## CaZrNi2Sb2 (P-4m2)
PBE results
total spin moment per formula unit: 0.00 μB

## intermetallic IrCuBe2 (Fm-3m)
r2SCAN results
total spin moment per formula unit: 0.00 μB

## Ce1 O1 Sb1 Zn1 (P4/nmm)
r2SCAN results
total spin moment per formula unit: 1.0 μB

## radium palladium arsenide (RaPd2As) (P4/nmm)
r2SCAN results
total spin moment per formula unit: 0.00 μB

## strontium calcium ruthenium oxide (SrCaRu2O6) (P4/mmm)
PBEsol results
remark: doubtful; another spin order may be lower
total spin moment per formula unit: 3.39 μB

## lithium strontium tin sulfide (Li2SrSnS4) (I-42m)
r²SCAN+rVV10 results
total spin moment per formula unit: 0.00 μB

## Ti2FeN (P63/mmc)
HSE06 results
total spin moment per formula unit: 1.12 μB

## Ge1 Se2 Sn1 (P2_1/m)
r2SCAN results
total spin moment per formula unit: 0.00 μB

## intermetallic TaFeNiIr (Pmmm)
r2SCAN results
total spin moment per formula unit: 1.85 μB

## platinum silver boride (Pt5Ag4B) (P31m)
r2SCAN results
total spin moment per formula unit: 0.00 μB

## palladium ruthenium oxide (PdRu2O5) (Pmn2_1)
r2SCAN results
total spin moment per formula unit: 0.00 μB

## As1 Ca1 H2 Ni1 (Immm)
r2SCAN results
total spin moment per formula unit: 0.00 μB